First-principles data

GaTb4SbS9 (Aea2, #41) was studied in revPBE+D3, where its volume of the unit cell equals 2531 Å³ and its number of formula units Z equals 8.
L12 SnPt3 was studied in HSE06, where its cell volume (4 atoms) equals 64.68 Å³.
Within r2SCAN, ordered Mg0.8Zn0.2S (P21, #4) is found to have a unit-cell volume (20 atoms) of 439.6 Å³.
Within r²SCAN+rVV10, C6H12CaO12Zn (C2/c, #15) is found to have a unit cell volume of 1137 Å³ and a number of atoms in the cell of 128.
Lu7CsS11 (Cmce, #64) was studied in vdW-DF-cx, where its volume of the unit cell (152 atoms) equals 3733 Å³ and its volume per atom equals 24.56 Å³.
Within r²SCANh, SnGa8Cd7P8S8 (P1, #1) is found to have a unit cell volume (32 atoms) of 722.9 Å³.
InB6P7 (Imm2, #44) was studied in PBEsol, where its volume of the unit cell equals 362.3 Å³ and its number of atoms in the cell equals 28.
Within r2SCAN, KNa2NpO5 (Immm) is found to have a volume of the unit cell (18 atoms) of 279.7 Å³ and a volume per atom of 15.54 Å³.
InGa5Al2N2P6 (Cm) was studied in r2SCAN, where its conventional cell volume equals 598.1 Å³, its number of formula units Z equals 2 and its volume per atom equals 18.69 Å³.
Within PBEsol, chalcopyrite AgAlS2 (I-42d) is found to have a unit-cell volume (Z = 4) of 330.8 Å³.
Pd2LaSi2 (I4/mmm, #139) was studied in PBEsol, where its unit cell volume (10 atoms) equals 178.2 Å³ and its volume per atom equals 17.82 Å³.
lizardite-1T (Mg3Si2O9H4) was studied in r²SCAN+D3, where its cell volume equals 175.1 Å³ and its number of formula units Z equals 1.
Within r2SCAN, Au2HPS4 (P1) is found to have a cell volume V (Z = 1) of 192.2 Å³.
AuBa2 (Fm-3m, #225) was studied in r2SCAN, where its volume of the conventional unit cell equals 498.8 Å³, its number of atoms in the cell equals 12 and its volume per atom equals 41.57 Å³.
Sn4Ni6Pd (P3m1, #156) was studied in PBEsol, where its cell volume V equals 162.7 Å³ and its number of formula units Z equals 1.
Within revPBE, Li4Cl3Br (Cmmm) is found to have a cell volume of 304.8 Å³ and a number of formula units Z of 2.
Nb3CoAl3Ge2 (P-62m) was studied in WC, where its unit cell volume (Z = 1) equals 136.3 Å³.
thortveitite-type Sc2Ge2O7 was studied in r²SCAN0, where its volume of the unit cell equals 269.9 Å³, its number of atoms in the cell equals 22 and its volume per atom equals 12.27 Å³.
Within PBE+U, GaFeMg2O5 (Ima2, #46) is found to have a unit cell volume (36 atoms) of 387.7 Å³.
Within PBEsol, Ru2ZrN (Cmmm) is found to have a cell volume of 109.5 Å³, a number of atoms in the cell of 8 and a volume per atom of 13.68 Å³.
PbAs2S2Te2 (R-3m) was studied in rVV10, where its unit cell volume (hexagonal axes, 21 atoms) equals 566.7 Å³ and its volume per atom equals 26.99 Å³.
MoLi2O4 (I-42d, #122) was studied in r2SCAN, where its unit cell volume equals 348.3 Å³ and its number of formula units Z equals 4.
Ag2SnTe2Se (Cc) was studied in r2SCAN, where its cell volume V (Z = 4) equals 753.8 Å³.
PbCdSnSe3 (P3m1) was studied in PET-OMAD-S (machine-learned potential), where its volume of the unit cell (Z = 1) equals 153.6 Å³.